Computed values

## PbThTe3 (Fddd), temperature: 600, bands: hse06, carriers: holes, doping: 19
strained cells' levels (r²SCAN, without spin-orbit coupling) results
deformation potential E_def of the valence band: 1.1 eV